Formula  Space group  Functional  Result
NaBiNiO4  Imma, no. 74  HSE06 hybrid DFT  sizes of the largest moments within atomic spheres (Ni) 1.73 μB
Cs4Na3CeF12  Im-3m  HSE06 hybrid DFT  sizes of the largest moments within atomic spheres (F) 0.17 μB
MnGaCl5  C2/c, no. 15  HSE06 hybrid DFT  sizes of the largest moments within atomic spheres (Mn) 4.43 μB
Hf2TiN3  Immm  HSE06 hybrid DFT  sizes of the largest moments within atomic spheres (Ti) 0.73 μB